[r2SCAN+U] Sr3FeO4F [I4/mcm, tetragonal]: bulk over shear modulus = 1.80, longitudinal sound speed = 5.68 km/s, transverse sound speed = 3.21 km/s, mean sound speed = 3.57 km/s, Debye temperature = 435 K, minimum lattice thermal conductivity = 1.1 W/(m K)
[r2SCAN meta-GGA] Ba3As2O6 [P-1]: bulk over shear modulus = 2.28, longitudinal sound speed = 3.97 km/s, transverse sound speed = 2.09 km/s, mean sound speed = 2.33 km/s, Debye temperature = 261 K, minimum lattice thermal conductivity = 0.64 W/(m K)
[r2SCAN+rVV10] HgIn4Te3 [Pmn21] (remark: metallic, and in good metals electrons carry most of the heat): bulk over shear modulus = 4.11, longitudinal sound speed = 2.65 km/s, transverse sound speed = 1.14 km/s, mean sound speed = 1.28 km/s, Debye temperature = 114 K, minimum lattice thermal conductivity = 0.25 W/(m K)
[r2SCAN meta-GGA] HfNiPd [I4mm, tetragonal] (remark: metallic, and in good metals electrons carry most of the heat): bulk over shear modulus = 4.66, longitudinal sound speed = 4.21 km/s, transverse sound speed = 1.72 km/s, mean sound speed = 1.95 km/s, Debye temperature = 233 K, minimum lattice thermal conductivity = 0.69 W/(m K)
[r2SCAN meta-GGA] CaNiRhP2 [I-4m2, tetragonal] (remark: metallic, and in good metals electrons carry most of the heat): bulk over shear modulus = 2.06, longitudinal sound speed = 6.13 km/s, transverse sound speed = 3.33 km/s, mean sound speed = 3.71 km/s, Debye temperature = 449 K, minimum lattice thermal conductivity = 1.2 W/(m K)
[r2SCAN meta-GGA] La2Pd6P [R-3m] (remark: metallic, and in good metals electrons carry most of the heat): bulk over shear modulus = 4.41, longitudinal sound speed = 4.16 km/s, transverse sound speed = 1.74 km/s, mean sound speed = 1.96 km/s, Debye temperature = 221 K, minimum lattice thermal conductivity = 0.61 W/(m K)
[r2SCAN meta-GGA] La3AgSiSe7 [P63]: bulk over shear modulus = 1.95, longitudinal sound speed = 4.03 km/s, transverse sound speed = 2.22 km/s, mean sound speed = 2.48 km/s, Debye temperature = 248 K, minimum lattice thermal conductivity = 0.53 W/(m K)
[r2SCAN meta-GGA] PdAgAuAl [P4mm, tetragonal] (remark: metallic, and in good metals electrons carry most of the heat): bulk over shear modulus = 3.64, longitudinal sound speed = 4.04 km/s, transverse sound speed = 1.81 km/s, mean sound speed = 2.05 km/s, Debye temperature = 242 K, minimum lattice thermal conductivity = 0.68 W/(m K)
[r2SCAN meta-GGA] Ti5Co4Ag [P4/mmm, tetragonal] (remark: metallic, and in good metals electrons carry most of the heat): bulk over shear modulus = 2.07, longitudinal sound speed = 5.93 km/s, transverse sound speed = 3.21 km/s, mean sound speed = 3.59 km/s, Debye temperature = 442 K, minimum lattice thermal conductivity = 1.2 W/(m K)
[r2SCAN+rVV10] Sr5SbP2 [I4/mcm, tetragonal]: bulk over shear modulus = 1.34, longitudinal sound speed = 4.31 km/s, transverse sound speed = 2.64 km/s, mean sound speed = 2.91 km/s, Debye temperature = 273 K, minimum lattice thermal conductivity = 0.53 W/(m K)
[r2SCAN+U] NiPdAu2O4 [C2/m, monoclinic]: bulk over shear modulus = 3.42, longitudinal sound speed = 4.69 km/s, transverse sound speed = 2.15 km/s, mean sound speed = 2.43 km/s, Debye temperature = 312 K, minimum lattice thermal conductivity = 0.93 W/(m K)
[r2SCAN meta-GGA] Hf2Ni2AlBi [I-42d, tetragonal]: bulk over shear modulus = 1.62, longitudinal sound speed = 4.71 km/s, transverse sound speed = 2.74 km/s, mean sound speed = 3.04 km/s, Debye temperature = 342 K, minimum lattice thermal conductivity = 0.81 W/(m K)
[r2SCAN meta-GGA] BaPdF5 [P-1, triclinic]: bulk over shear modulus = 2.49, longitudinal sound speed = 3.51 km/s, transverse sound speed = 1.80 km/s, mean sound speed = 2.01 km/s, Debye temperature = 244 K, minimum lattice thermal conductivity = 0.66 W/(m K)
[r2SCAN+rVV10] ordered HfSe1.5S1.5 [Pm, monoclinic]: bulk over shear modulus = 1.69, longitudinal sound speed = 3.31 km/s, transverse sound speed = 1.90 km/s, mean sound speed = 2.11 km/s, Debye temperature = 223 K, minimum lattice thermal conductivity = 0.50 W/(m K)
[r2SCAN meta-GGA] Mg6ZrBi [Amm2, orthorhombic] (remark: metallic, and in good metals electrons carry most of the heat): bulk over shear modulus = 1.92, longitudinal sound speed = 4.52 km/s, transverse sound speed = 2.51 km/s, mean sound speed = 2.79 km/s, Debye temperature = 292 K, minimum lattice thermal conductivity = 0.66 W/(m K)
[r2SCAN meta-GGA] Mg8RhAu2 [C2/m] (remark: metallic, and in good metals electrons carry most of the heat): bulk over shear modulus = 2.30, longitudinal sound speed = 4.27 km/s, transverse sound speed = 2.24 km/s, mean sound speed = 2.50 km/s, Debye temperature = 280 K, minimum lattice thermal conductivity = 0.68 W/(m K)